Computed values

Task: estimate the r²SCAN result for ZnAc2O4 in I4/mmm.
Answer: volume of the conventional unit cell 208.7 Å³, number of formula units Z 2 and volume per atom 14.91 Å³

Task: estimate the HSE result for Ag2InBSe4 in I-4.
Answer: volume of the conventional unit cell 376.5 Å³ and number of atoms in the cell 16

Q: What does LDA give for α-GeTe?
A: The volume of the conventional unit cell (hexagonal axes, Z = 3) is 156.4 Å³.

Task: estimate the SevenNet-0 (machine-learned potential) result for NbRe4 in I4/mmm.
Answer: volume of the conventional unit cell 156.7 Å³ and number of formula units Z 2

Q: What does GGA-PBE give for YCd4SbS3O in Pmmm?
A: The volume of the conventional unit cell is 237.7 Å³ and the number of formula units Z is 1.

Task: estimate the GGA-PBEsol result for hexagonal Li3Sb in P63/mmc.
Answer: volume of the conventional unit cell (8 atoms) 154.2 Å³

Task: estimate the GGA-PBEsol result for ordered EuZnSi0.5Ge0.5 in P-6m2.
Answer: volume of the conventional unit cell 126.3 Å³ and number of atoms in the cell 6

Q: What does GGA-PBEsol give for LaVO3 in R-3c?
A: The volume of the conventional unit cell (hexagonal axes, 30 atoms) is 353.3 Å³ and the volume per atom is 11.78 Å³.

Task: estimate the GGA-PBE result for B3P2Sb in P3m1.
Answer: volume of the conventional unit cell (6 atoms) 83.33 Å³

Q: What does PET-MAD-S 1.6 (machine-learned potential) give for SrBaNI in P-3m1?
A: The volume of the conventional unit cell (8 atoms) is 234.0 Å³ and the volume per atom is 29.25 Å³.

Q: What does r²SCAN give for AuCd in P31m?
A: The volume of the conventional unit cell (18 atoms) is 338.6 Å³.

Q: What does MACE-MPA-0 (machine-learned potential) give for InFeIr2 in Fm-3m?
A: The volume of the conventional unit cell is 249.4 Å³ and the number of formula units Z is 4.

Q: What does r2SCAN+rVV10 give for HgGaPaCl6 in P-31c?
A: The volume of the conventional unit cell (18 atoms) is 615.1 Å³.

Q: What does LDA give for MoSi2-type Ti2Pd?
A: The volume of the conventional unit cell (Z = 2) is 90.45 Å³.

Task: estimate the PET-MAD-S 1.6 (machine-learned potential) result for AsAlNP in R3m.
Answer: volume of the conventional unit cell (hexagonal axes, 12 atoms) 199.9 Å³

Task: estimate the r2SCAN+U result for Pb3FeF9·H2O in P-1.
Answer: volume of the conventional unit cell 428.5 Å³ and number of formula units Z 2